First-principles data

tetragonal LiZnBeAlO4 (#82) by HSE06 => computed E_g (direct) 5.76 eV
Tl2PaSb2S6 (C2/m) by r2SCAN+rVV10 shifted to the HSE06 gap => refractive index extrapolated to infinite wavelength 2.85, optical permittivity ε_opt 8.12, index of refraction n for 589 nm light 3.03, birefringence in the long-wavelength limit 0.204, birefringence value (Δn) at λ = 589 nm 0.184, direct absorption onset at α = 1 μm⁻¹ 1.87 eV